First-principles data

| Compound | Space group | Method | States at the Fermi level per eV per atom of its element (Ca 3d) | States at the Fermi level per eV per atom of its element (Ga 4s) | States at the Fermi level per eV per atom of its element (Ga 4p) | States at the Fermi level per eV per atom of its element (P 3p) |
|---|---|---|---|---|---|---|
| GaCa4P | P4/mmm, No. 123 | r2SCAN meta-GGA | 0.21 | 0.016 | 0.82 | 0.016 |